| Compound | Symmetry | Theory | Phonon cutoff frequency [cm^-1] | Average phonon wavenumber [cm^-1] | Debye characteristic temperature from the first moment of the phonon spectrum [K] | Widest gap in the phonon density of states [cm^-1] | Vibrational energy at 0 K [meV/atom] | Mass-specific isochoric heat capacity at 298 K [J g⁻¹ K⁻¹] |
|---|---|---|---|---|---|---|---|---|
| perovskite GdVO3 | - | r²SCAN+U | 670 | 343 | 659 | 46 | 63.8 | 0.380 |
| YCoTeO6 | #163 | r²SCAN+U | 747 | 412 | 790 | 96 | 76.5 | 0.430 |
| Cu2C2N3H2Br2 | #15 | r²SCAN | 3278 | 714 | 1369 | 1734 | 132.7 | 0.453 |
| Ca3CoIrO6 | #15 | r²SCAN+U | 681 | 306 | 588 | 48 | 57.0 | 0.479 |